First-principles data

Crystal & Space group & Theory & Result \\
\hline
AlSBr & C2/m, No. 12 & r2SCAN+rVV10 & m*$_{h}$,b 0.56 m_0; m$_{h}$* (5° from c*) 22 m_0; hole effective mass at 5 degrees from the crystallographic a direction 39 m_0 \\
Pb$_{4}$GeTe$_{5}$ & I4, No. 79 & r2SCAN+rVV10 & hole effective mass in the ab plane 0.16 m_0; m*$_{h}$,∥c 0.49 m_0 \\
C$_{4}$H$_{10}$Cl$_{2}$S$_{2}$Zn & P2$_{1}$/c, No. 14 & r2SCAN+rVV10 & m*$_{h}$,∥c 2.6 m_0; m*$_{h}$,b 5.8 m_0; effective mass of holes normal to the (100) plane 22 m_0 \\
C$_{12}$H$_{12}$O$_{3}$S & P$\bar{1}$, No. 2 & r2SCAN+rVV10 & hole mass 11° off the bc-plane normal 3.6 m_0; effective hole mass 3° away from the [01$\bar{1}$] direction 11 m_0; effective hole mass 16° away from the [011] direction 18 m_0 \\
CuMg$_{2}$IrO$_{6}$ & P1, No. 1 & r2SCAN meta-GGA & m$_{h}$* (20° from b*) 1.9 m_0; effective hole mass 20° away from the [1$\bar{1}$$\bar{1}$] direction 5.5 m_0; effective hole mass 7° away from the [101] direction 15 m_0 \\
Cs$_{2}$Pu$_{3}$RuO$_{12}$ & C2/m, No. 12 & r2SCAN meta-GGA & m*$_{h}$,b 1.9 m_0; m$_{h}$* (22° from c*) 5.6 m_0 \\
Ti$_{3}$O$_{5}$ & P1, No. 1 & r2SCAN+U & m$_{h}$* (18° from b*) 7.3 m_0; hole effective mass at 17 degrees from the crystallographic a direction 45 m_0 \\
monoclinic NaBaUN₃ & C2/c & r2SCAN meta-GGA & m* of holes at 8° from the c-axis 1.3 m_0; m*$_{h}$,b 3.5 m_0; hole mass 8° off the bc-plane normal 4.4 m_0 \\
HfSe2Cl12 & Fdd2 & r2SCAN+rVV10 & m*$_{h}$,∥c 3.9 m_0; hole eff. mass (a direction) 12 m_0; m*$_{h}$,b 15 m_0 \\
CuAl$_{2}$Se$_{3}$I & Cm, No. 8 & r2SCAN+rVV10 & m*$_{h}$,b 0.49 m_0; m* of holes at 11° from the c-axis 2.3 m_0; hole mass 11° off the bc-plane normal 9.7 m_0 \\
Ca4Mg4O(PO4)4F3 & C2 & r2SCAN meta-GGA & effective hole mass 10° away from the [10$\bar{1}$] direction 8.7 m_0; m*$_{h}$,b 15 m_0; effective hole mass 27° away from the [101] direction 16 m_0 \\
HgSeCl & P$\bar{1}$, No. 2 & r2SCAN+rVV10 & hole effective mass at 4 degrees from the crystallographic a direction 0.18 m_0; m$_{h}$* (21° from b*) 1.4 m_0; effective hole mass 19° away from the [1$\bar{1}$$\bar{1}$] direction 7.1 m_0 \\
ordered Ga$_{0.5}$Al$_{0.5}$P & P$\bar{4}$m2, No. 115 & r2SCAN meta-GGA & hole effective mass in the ab plane 0.50 m_0; m*$_{h}$,∥c 0.53 m_0 \\
Fr$_{2}$CrS$_{2}$ & Ibam, No. 72 & r2SCAN+rVV10 & m*$_{h}$,∥c 4.0 m_0; hole eff. mass (a direction) 7.8 m_0; m*$_{h}$,b 33 m_0 \\
Li$_{5}$NpSe$_{5}$ & C2/m, No. 12 & r2SCAN meta-GGA & m*$_{h}$,b 2.6 m_0; effective mass of holes in the [10$\bar{1}$] direction 6.1 m_0; m$_{h}$* (24° from c*) 11 m_0 \\
PbMgS2 & R-3m & r2SCAN meta-GGA & hole effective mass in the ab plane 0.54 m_0; m*$_{h}$,∥c 0.23 m_0 \\
Na$_{2}$Y$_{2}$HfS$_{6}$ & C2/m, No. 12 & r2SCAN meta-GGA & m*$_{h}$,b 0.52 m_0; hole eff. mass (a direction) 0.67 m_0; effective hole mass along the ab-plane normal 5.2 m_0 \\
CuNpSe$_{2}$ & P2$_{1}$/c, No. 14 & r2SCAN meta-GGA & effective mass of holes in the [10$\bar{1}$] direction 0.79 m_0; m*$_{h}$,b 2.3 m_0; effective hole mass 3° away from the [101] direction 3.7 m_0 \\
C$_{16}$H$_{20}$S$_{2}$ & C222$_{1}$, No. 20 & r2SCAN+rVV10 & m*$_{h}$,b 5.9 m_0; hole eff. mass (a direction) 8.0 m_0; m*$_{h}$,∥c 37 m_0 \\
CaYbBr$_{4}$ & C2/m, No. 12 & r2SCAN+rVV10 & m*$_{h}$,b 22 m_0 \\
RbSbO(OH)4 & P-1 & r2SCAN meta-GGA & effective hole mass 26° away from the [1$\bar{1}$1] direction 14 m_0; m$_{h}$* (14° from b*) 23 m_0; m* of holes at 18° from the c-axis 33 m_0 \\
LiCrAmF$_{6}$ & P2$_{1}$/c, No. 14 & r2SCAN+U & hole eff. mass (a direction) 33 m_0; m*$_{h}$,b 49 m_0 \\
SrCaZnP2 & Cmc21 & r2SCAN meta-GGA & hole eff. mass (a direction) 0.34 m_0; m*$_{h}$,b 0.86 m_0; m*$_{h}$,∥c 0.93 m_0 \\
swedenborgite NaBe$_{4}$SbO$_{7}$ & - & r2SCAN meta-GGA & hole effective mass in the ab plane 9.3 m_0; m*$_{h}$,∥c 2.5 m_0 \\